Computed values

With r2SCAN+rVV10, we obtain for Fm-3m Rh2P(111) on R-3m As(0001) a work of separation of 1.70 J/m², a shortest distance across of 2.39 Å and a contact potential of 0.23 eV.